DFT results

formula	symmetry	system	theory	remark	result
CdBeSe2	Cm	at 1.5 GPa	r2SCAN+D3(BJ)-ATM	-	mean electronic relative permittivity 6.165; long-wavelength refractive index (mean over directions) 2.483
CdCaSe2	P4/nmm	-	ensemble Monte Carlo (on r2SCAN's valleys corrected by HSE06)	-	fall of the electrons' velocity between the field of its maximum and twice that field 3 %; maximum drift velocity of electrons 0.72 10⁷ cm/s; field at which electrons reach 90% of their maximum velocity 36 kV/cm; electron mobility along the field by Monte Carlo 220 cm²/(V s); mean energy of electrons at 100 kV/cm 0.231 eV; mean velocity of electrons over their first 50 nm at 100 kV/cm 1.06 10⁷ cm/s
Ba6N3HBr2	P-3m1	-	r2SCAN+rVV10	-	bulk modulus 41 GPa
Al3CuPd	P3m1	-	r²SCAN	-	states at the Fermi level 0.18 per eV per atom
film of orthorhombic bismuth metasilicate (100) on antifluorite sodium telluride (110)	-	-	r2SCAN+rVV10	-	work of separation 0.755 J/m²; shortest distance across 2.18 Å
TaCoSr3O7	Aea2	-	r2SCAN+U	-	quadrupole coupling size (Ta) 1222 MHz; highest NQR line (Ta) 262 MHz
ordered Mg0.5Zn0.5O	Pna21	temp. 300 K	r²SCAN	-	lattice thermal conductivity within one 100 nm grain (a) 10 W/(m K); lattice thermal conductivity within one 100 nm grain (b) 10 W/(m K); lattice thermal conductivity within one 100 nm grain (c) 14 W/(m K)
Ni9Zn2Ge	P4/mmm	-	r²SCAN	-	interband ε2 (3 eV) 9.0; interband ε2 (5 eV) 7.3
ordered CuAlSe0.5S1.5	C2	-	r²SCAN	signs depend on the cell's orientation	electrons' part of the Pockels coefficient (r22) 0.35 pm/V
NiFe7	Cmmm	-	PBEsol	-	lattice constant a 2.805 Å; lattice constant b 3.928 Å; lattice constant c 15.72 Å; density 8.620 g/cm³; mean distance to the nearest neighbour 2.410 Å; shortest distance from Ni to its first shell of neighbours 2.408 Å
CaB2N2H10	C2	-	r2SCAN+rVV10	-	electron mass (along b) 0.52 m_e; electron mass (at 16° from the normal to the bc plane) 0.69 m_e; electron mass (at 16° from c) 1.1 m_e
CuMn5	Cmmm	-	PBEsol	doubtful	lowest optical phonon at the zone centre (negative if imaginary) 152.8 cm⁻¹
Tl3La2NdTe6	C2/m	-	r2SCAN+rVV10	4f levels left out	energy above hull 0.0 meV/atom; density 6.76 g/cm³; formation energy with spin-orbit coupling -1.262 eV/atom
Nd2SnS5	Pbam	-	r²SCAN	-	rms displacement along one axis at 0 K (Nd) 0.036 Å; rms displacement along one axis at 0 K (Sn) 0.037 Å; rms displacement along one axis at 0 K (S) 0.051 Å
V4MgO10	Pmm2	-	r2SCAN+U	-	Neel temperature 4.4 K; mean field temperature 44 K; Curie Weiss temperature -52 K
Ga2SbBi	I-42d	-	r2SCAN+D4	-	theoretical band gap 0.00 eV
film of rhombohedral PdCoO2(01-15) on cubic tantalum carbide (100), fit 2	-	-	r2SCAN+rVV10	-	work of separation 2.17 J/m²; shortest distance across 2.02 Å; contact potential 0.615 eV
ordered Mg0.25Zn0.75O	Pmn21	-	r²SCAN	-	band gap's slope at 300 K (by vibrations at a fixed lattice) -0.43 meV/K; band gap's zero point shift (by vibrations at a fixed lattice) -286 meV; band gap's shift at 300 K (by vibrations at a fixed lattice) -356 meV
TiCuPS5	P-1	-	r2SCAN+rVV10 shifted to the HSE06 gap	-	refractive index at long wavelengths 2.73; electronic permittivity 7.46; refractive index at 589 nm 3.40; birefringence at long wavelengths 0.264; birefringence at 589 nm 0.854; onset of direct absorption at 1 per μm 1.79 eV
MnPb4Se2Te3	I4mm	+2.4% (001) biaxial strain	HSE06	not the ground state	volume 32.4 Å³/atom
LiBaF3	Pm-3m	at 300 K	r²SCAN	-	cubic forces at classical thermal displacements percent of harmonic 15; four phonon percent of heat carrying phonons scattering 11; tunnelling percent of conductivity 10
Sr4NaSb3O12	P21/c	temp. 300 K	r²SCAN	-	median free path (heat carriers) 25 nm; median speed (heat carriers) 2.9 km/s; median lifetime (heat carriers) 6.7 ps
La3Pd5Ge	Imma	-	r²SCAN	-	permittivity at 633 nm (ε1) 1.3; permittivity at 633 nm (ε2) 18
AlK2H4F	P4/mmm	-	r²SCAN	-	quadrupole coupling size (Al) 18.5 MHz; highest NQR line (Al) 5.56 MHz; field gradient Vzz (H) 0.55 ×10²¹ V/m²; field gradient's asymmetry (H) 0.07; quadrupole coupling size (H) 0.038 MHz; highest NQR line (H) 0.029 MHz